Np1 O6 Pb1 Pd1 in P-31c, No. 163
functional: r²SCAN
separation of the two highest valence bands in the VBM spin channel: 0.01 eV

F2 Li3 Mn1 O8 P2 V1 in P-1, No. 2
functional: r²SCAN+U
separation of the two highest valence bands in the VBM spin channel: 0.28 eV

F6 Fe1 Hf1 in P-1, No. 2
functional: r²SCAN+U
separation of the two highest valence bands in the VBM spin channel: 2.10 eV

C26H32N4NiO4P2S4 in P-1, No. 2
functional: r²SCAN+rVV10
separation of the two highest valence bands in the VBM spin channel: 0.20 eV
separation of the valence-band edges of the two spin channels: 0.47 eV

Br2 Cl2 Mn1 Na2 in Cmmm, No. 65
functional: r²SCAN+U+rVV10
separation of the two highest valence bands in the VBM spin channel: 0.26 eV

Na2 Np2 O7 in P21/c, No. 14
functional: r²SCAN
separation of the two highest valence bands in the VBM spin channel: 0.00 eV

Cu2 F9 K1 Rb3 in P-3m1, No. 164
functional: r²SCAN
separation of the two highest valence bands in the VBM spin channel: 0.96 eV

Co1 F6 Li1 in P-1, No. 2
functional: r²SCAN+U
separation of the two highest valence bands in the VBM spin channel: 0.20 eV

C28H30MnN6O8S2 in P-1, No. 2
functional: r²SCAN+rVV10
separation of the two highest valence bands in the VBM spin channel: 0.19 eV
separation of the valence-band edges of the two spin channels: 1.48 eV

C24H22CuN4O10S2 in P-1, No. 2
functional: r²SCAN+rVV10
separation of the two highest valence bands in the VBM spin channel: 0.30 eV
separation of the valence-band edges of the two spin channels: 0.32 eV

Na3Cr3MoO8 in C2/m
functional: r²SCAN+U
separation of the two highest valence bands in the VBM spin channel: 0.00 eV

Fe1 Na2 O6 Re1 in R-3, No. 148
functional: r²SCAN+U
separation of the two highest valence bands in the VBM spin channel: 0.00 eV

Cu2 O6 Te1 Zn1 in C2/c, No. 15
functional: r²SCAN
separation of the two highest valence bands in the VBM spin channel: 0.00 eV

Cs2 F6 Na1 Ni1 in C2/m, No. 12
functional: r²SCAN+U
separation of the two highest valence bands in the VBM spin channel: 0.21 eV
separation of the valence-band edges of the two spin channels: 0.81 eV

Co1 F6 Ra2 in I4/mmm, No. 139
functional: r²SCAN+U
separation of the two highest valence bands in the VBM spin channel: 0.12 eV

Cr1 Ga2 Mo1 O6 in C2/c, No. 15
functional: r²SCAN+U
separation of the two highest valence bands in the VBM spin channel: 0.00 eV

Br6 Cu1 Rh1 Tl1 in C2, No. 5
functional: r²SCAN+rVV10
separation of the two highest valence bands in the VBM spin channel: 0.07 eV

Ca1 Co1 N1 in P4/mmm, No. 123
functional: r²SCAN
separation of the two highest valence bands in the VBM spin channel: 0.32 eV

GdDyO2(OH)2 in Pm
functional: r²SCAN
separation of the two highest valence bands in the VBM spin channel: 0.31 eV

Na2CdPuSe4 in P2/m
functional: r²SCAN+rVV10
separation of the two highest valence bands in the VBM spin channel: 0.06 eV

F6 Lu1 U1 in Fm-3m, No. 225
functional: r²SCAN+U
separation of the two highest valence bands in the VBM spin channel: 0.00 eV

F6 Hg1 Li1 Mg1 in C2/c, No. 15
functional: r²SCAN
separation of the two highest valence bands in the VBM spin channel: 0.00 eV

Al1 Ca2 O6 Ru1 in C2/m, No. 12
functional: r²SCAN
separation of the two highest valence bands in the VBM spin channel: 0.00 eV

Cl4 In1 Mn1 Tl1 in P21/m, No. 11
functional: r²SCAN+U+rVV10
separation of the two highest valence bands in the VBM spin channel: 0.00 eV

Br8 Co2 Sb1 in C2/m, No. 12
functional: r²SCAN+U+rVV10
separation of the two highest valence bands in the VBM spin channel: 0.13 eV

B2 Eu3 O6 in C2/c, No. 15
functional: r²SCAN
separation of the two highest valence bands in the VBM spin channel: 0.00 eV

Cs4 Pa3 S12 U1 in Im-3m, No. 229
functional: r²SCAN+rVV10
separation of the two highest valence bands in the VBM spin channel: 0.00 eV

C12H16Cl2MnN2O3 in P-1, No. 2
functional: r²SCAN+rVV10
separation of the two highest valence bands in the VBM spin channel: 0.26 eV

Cu3Fe4(PO4)6 in P-1
functional: r²SCAN+U
separation of the two highest valence bands in the VBM spin channel: 0.07 eV

Li1 Mn2 O10 S2 in P1, No. 1
functional: r²SCAN+U
separation of the two highest valence bands in the VBM spin channel: 0.10 eV

Cs1 O7 P2 Pd1 in C2, No. 5
functional: r²SCAN
separation of the two highest valence bands in the VBM spin channel: 0.56 eV

Cs2TlVI6 in C2/m
functional: r²SCAN+U+rVV10
separation of the two highest valence bands in the VBM spin channel: 0.00 eV